| crystal | symmetry | method | energy above the convex hull [meV atom⁻¹] | cohesive energy [eV per atom] | DOS(EF) [per eV per atom] | bare linear specific-heat coefficient γb [mJ/(mol K²)] | mass density [g/cm^3] |
|---|---|---|---|---|---|---|---|
| CrFePd4 | P4/mmm, No. 123 | DFT-r2SCAN | 7 | 4.26 | 0.74 | 10.44 | 10.29 |